Calculated properties

Compound  Symmetry  Method  Remark  Result
GaAl$_{2}$Te$_{3}$  C2/m  r2SCAN+D3(BJ)  -  volume of the unit cell 746.7 Å³; number of atoms in the cell 24; volume per atom 31.11 Å³
Ta$_{4}$Pd$_{3}$Au  Pm  r2SCAN+D3(BJ)-ATM  -  volume of the unit cell 133.3 Å³; number of formula units Z 1; volume per atom 16.67 Å³
SnO$_{2}$  Pbca  DFT-r2SCAN  -  volume of the unit cell (Z = 8) 304.6 Å³
MoBeB  Cmcm  DFT-r2SCAN  -  volume of the unit cell 124.7 Å³; number of atoms in the cell 12
BaCu$_{2}$InS$_{4}$  I$\bar{4}$2m  vdW-DF3-opt1  -  volume of the unit cell 346.7 Å³; number of formula units Z 2
ordered Rb$_{1.5}$K$_{0.5}$O  P$\bar{4}$m2  PBE0-1/3  -  volume of the unit cell 148.0 Å³; number of atoms in the cell 6
CoSn  Pm$\bar{3}$m  DFT-PBEsol  -  volume of the unit cell 29.89 Å³; number of atoms in the cell 2; volume per atom 14.95 Å³
Au$_{2}$CoSn  Fm$\bar{3}$m  rev-vdW-DF2  not the ground state  volume of the unit cell (Z = 4) 276.1 Å³